{"compound": "Al3Ga3In2N8", "space_group": "Pm", "method": "DFT-PBE", "unit cell volume [Å³]": 197.6, "number of atoms in the cell": 16}
{"compound": "PbGeS2", "space_group": "R3m", "method": "r²SCAN+rVV10", "unit cell volume (hexagonal axes) [Å³]": 275.5, "number of atoms in the cell": 12}